Task: estimate the r2SCAN+rVV10 result for cubic Pd(100) on a cubic Lu$_{2}$O$_{3}$(110) substrate, coincidence cell 2 (remark: this method failed a lab check: work of separation).
Answer: work of separation 1.53 J/m²